First-principles data

## ZrTiB₂C (space group R3m, No. 160)
DFT-r2SCAN results
magnetic moment per formula unit: 0.00 μB

## Pd₅Si₂ (space group C2/c, No. 15)
DFT-r2SCAN results
magnetic moment per formula unit: 0.00 μB

## TiNiSi (space group P6̄2m, No. 189)
DFT-r2SCAN results
remark: the magnetic order is undecided
magnetic moment per formula unit: 0.15 μB

## NiSO₄ (space group Cmcm, No. 63)
DFT-r2SCAN results
magnetic moment per formula unit: 0.00 μB

## BeGa2O4 (space group P21/m)
DFT-r2SCAN results
magnetic moment per formula unit: 0.00 μB

## Eu₁₀MgCd (space group I4/mmm, No. 139)
DFT-r2SCAN results
remark: another spin order may be lower
magnetic moment per formula unit: 77.92 μB

## W₃Ni₄Pd₅ (space group Pmmm, No. 47)
DFT-r2SCAN results
magnetic moment per formula unit: 0.00 μB

## Co₃AsTe₄ (space group I4̄2m, No. 121)
DFT-r2SCAN results
remark: doubtful: the run may have ended in a false, metastable or unconverged electronic or spin state; another spin order may be lower
magnetic moment per formula unit: 7.65 μB

## Hf3Cr2C4N (space group R3m)
DFT-PBEsol results
remark: doubtful; another spin order may be lower
magnetic moment per formula unit: 0.61 μB

## NiN₂O₂F₄ (space group C2/m, No. 12)
r2SCAN+rVV10 results
magnetic moment per formula unit: 0.00 μB

## Y₃Ag₅ (space group P6̄2m, No. 189)
DFT (LDA) results
magnetic moment per formula unit: 0.00 μB

## SrMn2F6 (space group P-31m)
LMBJ results
magnetic moment per formula unit: 10.00 μB

## NaScTe₂ (space group R3̄m, No. 166)
r2SCAN+rVV10 results
magnetic moment per formula unit: 0.00 μB

## AgBaF₄ (space group I4/mcm, No. 140)
DFT-PBE results
magnetic moment per formula unit: 0.00 μB

## VSn2TaTe8 (space group P2/m)
vdW-DF-cx results
remark: another spin order may be lower
magnetic moment per formula unit: 1.07 μB

## ScGa7N8 (space group Cm)
r2SCAN+rVV10 results
magnetic moment per formula unit: 0.00 μB

## CsSnSb (space group Imm2, No. 44)
r2SCAN+rVV10 results
magnetic moment per formula unit: 0.00 μB

## RbBiCl4 (space group Cmc21)
r2SCAN+rVV10 results
magnetic moment per formula unit: 0.00 μB

## Sc₃CCl₃ (space group I4₁32, No. 214)
DFT-r2SCAN results
magnetic moment per formula unit: 0.00 μB

## Co7In (space group Fm-3m)
TM results
remark: another spin order may be lower
magnetic moment per formula unit: 11.01 μB

## TaCo₂Ga (space group I4/mmm, No. 139)
HSE03 results
remark: another spin order may be lower
magnetic moment per formula unit: 2.01 μB

## AgGe20O36 (space group P-1)
DFT-r2SCAN results
magnetic moment per formula unit: 0.00 μB

## BiHf₈Zr₇O₃₂ (space group P1, No. 1)
DFT-r2SCAN results
magnetic moment per formula unit: 0.00 μB

## FeCoGa2 (space group Pmc21)
DFT-PBE results
remark: another spin order may be lower
magnetic moment per formula unit: 2.78 μB

## NbTe₄Br (space group P1̄, No. 2)
DFT-HSE06 results
magnetic moment per formula unit: 0.00 μB

## Ba₃SrNi₂O₈ (space group Amm2, No. 38)
DFT-PBEsol results
remark: another spin order may be lower
magnetic moment per formula unit: 1.1 μB

## Pt₂MoO₇ (space group C2, No. 5)
DFT-r2SCAN results
magnetic moment per formula unit: 0.00 μB

## scheelite-type EuWO₄
PBE+U results
magnetic moment per formula unit: 7.00 μB

## Fe₂Co₃Ge (space group P3̄m1, No. 164)
BEEF-vdW results
magnetic moment per formula unit: 10.22 μB

## Mg3VO4 (space group Cmmm)
r2SCAN+U results
magnetic moment per formula unit: 0.00 μB

## Mg₂Ti₃O₈ (space group Pmn2₁, No. 31)
r2SCANh results
magnetic moment per formula unit: 0.00 μB

## ZnGa(PO₄)F₂ (space group Pna2₁, No. 33)
DFT-HSE06 results
magnetic moment per formula unit: 0.00 μB